First-principles data

Crystal  Space group  Functional  Result
AlLaCaO4  I4mm, #107  DFT (LDA)  cell volume V 162.1 Å³; number of atoms in the cell 14
In2AgCuSe2Te2  P1, #1  DFT-PBEsol  unit-cell volume (8 atoms) 226.5 Å³